Calculated properties

When cubic CaAu4Sb (space group F-43m, #216) is calculated with r2SCAN meta-GGA, the energy above hull is 64 meV/atom, the cohesive energy is 3.45 eV/atom, the states at Fermi level is 0.40 per eV per atom, the unenhanced Sommerfeld coefficient is 5.70 mJ/(mol K²), the density is 12.59 g/cm³ and the formation energy with spin-orbit coupling is -0.403 eV/atom.
We ran r2SCAN meta-GGA on hexagonal Hf6Si2P (space group P-62m, #189) and found that its energy above hull is 40 meV/atom, its cohesive energy is 6.51 eV/atom, its states at Fermi level is 0.22 per eV per atom, its unenhanced Sommerfeld coefficient is 4.59 mJ/(mol K²), its density is 11.59 g/cm³ and its formation energy with spin-orbit coupling is -0.854 eV/atom.
We ran r2SCAN+rVV10 on orthorhombic Ni2CuBi4 (space group Cmcm, #63) and found that its energy above hull is 3 meV/atom, its cohesive energy is 3.45 eV/atom, its states at Fermi level is 0.36 per eV per atom, its unenhanced Sommerfeld coefficient is 5.88 mJ/(mol K²), its density is 10.62 g/cm³ and its formation energy with spin-orbit coupling is 0.047 eV/atom.
When AgMgNiCl6 (space group C2/c) is calculated with r2SCAN+U, the energy above hull is 59 meV/atom, the states at Fermi level is 0.08 per eV per atom, the unenhanced Sommerfeld coefficient is 1.71 mJ/(mol K²) and the density is 3.46 g/cm³.
We ran r2SCAN meta-GGA on orthorhombic HfTa3Ga2 (space group Fmm2, #42) and found that its energy above hull is 21 meV/atom, its cohesive energy is 6.34 eV/atom, its states at Fermi level is 0.51 per eV per atom, its unenhanced Sommerfeld coefficient is 7.14 mJ/(mol K²), its density is 13.77 g/cm³ and its formation energy with spin-orbit coupling is -0.364 eV/atom.
We ran r2SCAN meta-GGA on tetragonal BaCaLa2Pt (space group P4/mmm, #123) and found that its energy above hull is 83 meV/atom, its cohesive energy is 4.01 eV/atom, its states at Fermi level is 0.93 per eV per atom, its unenhanced Sommerfeld coefficient is 10.95 mJ/(mol K²), its density is 5.40 g/cm³ and its formation energy with spin-orbit coupling is -0.461 eV/atom.
We ran r2SCAN meta-GGA on rhombohedral Hf2PS (space group R3m, #160) and found that its energy above hull is 159 meV/atom, its cohesive energy is 6.17 eV/atom, its states at Fermi level is 0.57 per eV per atom, its unenhanced Sommerfeld coefficient is 5.40 mJ/(mol K²), its density is 9.88 g/cm³ and its formation energy with spin-orbit coupling is -1.400 eV/atom.
We ran r2SCAN meta-GGA on GdY2Cu3In3 (space group Amm2) and found that its energy above hull is 0.0 meV/atom, its cohesive energy is 3.94 eV/atom, its states at Fermi level is 0.40 per eV per atom, its unenhanced Sommerfeld coefficient is 8.46 mJ/(mol K²) and its density is 7.62 g/cm³.
When tetragonal MoSi (space group P4/nmm, #129) is calculated with r2SCAN meta-GGA, the energy above hull is 57 meV/atom, the cohesive energy is 5.52 eV/atom, the states at Fermi level is 0.30 per eV per atom, the unenhanced Sommerfeld coefficient is 1.42 mJ/(mol K²) and the density is 7.40 g/cm³.
We ran r2SCAN meta-GGA on tetragonal Pt4CuAl3 (space group I4/mmm, #139) and found that its energy above hull is 31 meV/atom, its cohesive energy is 5.58 eV/atom, its states at Fermi level is 0.19 per eV per atom, its unenhanced Sommerfeld coefficient is 3.52 mJ/(mol K²), its density is 13.67 g/cm³ and its formation energy with spin-orbit coupling is -0.873 eV/atom.
When tetragonal CrRu2Zn (space group P4/mmm, #123) is calculated with r2SCAN meta-GGA, the energy above hull is 83 meV/atom, the cohesive energy is 4.36 eV/atom, the states at Fermi level is 0.80 per eV per atom, the unenhanced Sommerfeld coefficient is 7.56 mJ/(mol K²) and the density is 10.13 g/cm³.
When triclinic Co2Sn13 (space group P-1, #2) is calculated with r2SCAN meta-GGA, the energy above hull is 126 meV/atom, the cohesive energy is 3.33 eV/atom, the states at Fermi level is 0.35 per eV per atom, the unenhanced Sommerfeld coefficient is 12.6 mJ/(mol K²), the density is 7.11 g/cm³ and the formation energy with spin-orbit coupling is 0.129 eV/atom.